Computed values

| Compound | Space group | Method | Result |
|---|---|---|---|
| CsBaMnO₄ | #62 | r2SCAN+U | electron density-of-states effective mass 4.7 m_0; effective density of states at the conduction band edge at 300 K 2.5e+20 cm⁻³; energy separation to the next conduction band of the same spin 0.00 eV; E_CBM(opposite spin) − E_CBM 0.84 eV; hole effective mass mp* 6.7 m_0; m*_DOS,h 7.3 m_0 |
| BaLa₂GeN₄ | #63 | r²SCAN | electron density-of-states effective mass 0.59 m_0; effective density of states at the conduction band edge at 300 K 1.1e+19 cm⁻³; energy difference between the first and second conduction bands 0.06 eV; hole effective mass mp* 3.3 m_0; m*_DOS,h 5.1 m_0; VB effective density of states at 300 K 2.9e+20 cm⁻³ |
| RbKFe₂Cl₈ | #12 | r2SCAN+U+rVV10 | electron density-of-states effective mass 17 m_0; effective density of states at the conduction band edge at 300 K 1.8e+21 cm⁻³; energy separation to the next conduction band of the same spin 0.00 eV; hole effective mass mp* 3.8 m_0; m*_DOS,h 4.5 m_0; VB effective density of states at 300 K 2.4e+20 cm⁻³ |
| ZnNi3O7 | R-3 | r2SCAN+U | electron density-of-states effective mass 5.5 m_0; effective density of states at the conduction band edge at 300 K 3.2e+20 cm⁻³; energy difference between the first and second conduction bands 0.01 eV; hole effective mass mp* 28 m_0; m*_DOS,h 30 m_0; VB effective density of states at 300 K 4.1e+21 cm⁻³ |